[r2SCAN with HSE06 band edges] NdBi2O4I in P4/mmm, point defect N_O: 0–0 transition energy for electron capture starting from charge state 0 = 1.05 eV, mean energy of the phonons coupled to electron capture by a center of charge 0 = 37 meV, classical energy barrier to non-radiative electron capture by the defect in charge state 0 = 0.01 eV